orthorhombic Ti3Fe4P4 (Immm) | DFT (r2SCAN) | shortest Fe–P bond length 2.16 Å | shortest Ti–P bond length 2.58 Å
triclinic NaSb5O8 (P-1) | DFT (r2SCAN) | shortest Sb–O bond length 1.95 Å | shortest Na–O bond length 2.31 Å
tetragonal Er2Os3Ga10 (P4/mbm) | DFT (r2SCAN) | shortest Os–Ga bond length 2.61 Å | first-neighbor distance r(Ga–Ga) 2.62 Å | shortest Er–Ga bond length 2.91 Å
hexagonal Al5C3N (P63/mmc) | DFT (r2SCAN) | shortest Al–C bond length 1.92 Å | shortest Al–N bond length 1.92 Å
Y2MgPd2 (Immm) | DFT (r2SCAN) | first-neighbor distance r(Pd–Pd) 2.72 Å | shortest Mg–Pd bond length 2.73 Å | shortest Y–Pd bond length 2.94 Å
tetragonal Hf10FeSnSb4 (I422) | DFT (r2SCAN) | shortest Fe–Sn bond length 2.79 Å | first-neighbor distance r(Hf–Hf) 2.79 Å | shortest Hf–Fe bond length 2.85 Å | shortest Hf–Sb bond length 2.90 Å
Na5H7S4O18 (P-1) | DFT (r2SCAN) | shortest H–O bond length 0.97 Å | shortest S–O bond length 1.44 Å | shortest Na–O bond length 2.24 Å
orthorhombic La2GdSbO7 (Imma) | DFT (r2SCAN) | shortest Sb–O bond length 1.99 Å | shortest Gd–O bond length 2.27 Å | shortest La–O bond length 2.32 Å
tetragonal AuGaAl (P42/mmc) | DFT (r2SCAN) | shortest Au–Al bond length 2.61 Å | shortest Au–Ga bond length 2.61 Å
triclinic C2H6Cl3O2Ta (P-1) | r²SCAN+rVV10 | shortest H–C bond length 1.09 Å | shortest C–O bond length 1.41 Å | shortest Ta–O bond length 1.82 Å | shortest Ta–Cl bond length 2.33 Å
orthorhombic ordered In1.5Ga4.5Sn (Immm) | DFT (r2SCAN) | first-neighbor distance r(Ga–Ga) 2.53 Å | shortest Ga–Sn bond length 2.90 Å | shortest In–Ga bond length 3.14 Å
monoclinic KSrSnCl5 (C2/c) | r²SCAN+rVV10 | shortest Sn–Cl bond length 2.57 Å | shortest Sr–Cl bond length 2.84 Å | shortest K–Cl bond length 3.08 Å
Sr2NiZrO6 (Fm-3m) | r²SCAN+U | shortest Ni–O bond length 1.87 Å | shortest Zr–O bond length 2.06 Å | shortest Sr–O bond length 2.77 Å
Rb2NiPt2Se4 (Fmmm) | r²SCAN+rVV10 | shortest Ni–Se bond length 2.33 Å | shortest Pt–Se bond length 2.46 Å | shortest Rb–Se bond length 3.57 Å
tetragonal YNi9Cu2 (P4/mbm) | DFT (r2SCAN) | first-neighbor distance r(Ni–Ni) 2.23 Å | first-neighbor distance r(Cu–Cu) 2.56 Å | shortest Y–Ni bond length 2.92 Å
HfTi6Bi (Amm2) | DFT (r2SCAN) | first-neighbor distance r(Ti–Ti) 2.80 Å | shortest Hf–Ti bond length 2.85 Å | shortest Ti–Bi bond length 2.94 Å
tetragonal La2Rh2Sb (P4/mbm) | DFT (r2SCAN) | shortest La–Rh bond length 2.87 Å | shortest Rh–Sb bond length 2.94 Å
orthorhombic C12H17N4O6P (Pmn21) | r²SCAN+rVV10 | shortest H–O bond length 0.97 Å | shortest H–N bond length 1.02 Å | shortest C–H bond length 1.08 Å | shortest C–O bond length 1.24 Å | first-neighbor distance r(C–C) 1.38 Å | shortest H–P bond length 1.41 Å
orthorhombic Mg5Pt (Cmcm) | DFT (r2SCAN) | shortest Mg–Pt bond length 2.68 Å | first-neighbor distance r(Mg–Mg) 2.95 Å
La2Ni4BiSb3 (P-4m2) | DFT (r2SCAN) | shortest Ni–Sb bond length 2.51 Å | shortest Ni–Bi bond length 2.60 Å | shortest La–Ni bond length 3.26 Å
triclinic K4YPu3O12 (P-1) | r²SCAN+U | shortest Pu–O bond length 1.98 Å | shortest Y–O bond length 2.25 Å | shortest K–O bond length 2.98 Å
triclinic C22H32Na2O16 (P-1) | r²SCAN+rVV10 | shortest H–O bond length 0.97 Å | shortest H–C bond length 1.08 Å | shortest C–O bond length 1.23 Å | first-neighbor distance r(C–C) 1.38 Å | shortest Na–O bond length 2.34 Å
La5MgIn6 (Immm) | DFT (r2SCAN) | shortest Mg–In bond length 3.10 Å | shortest La–In bond length 3.30 Å
tetragonal Ba2SrAg3O6 (P4/mmm) | DFT (r2SCAN) | shortest Ag–O bond length 2.01 Å | shortest Sr–O bond length 2.63 Å | shortest Ba–O bond length 2.89 Å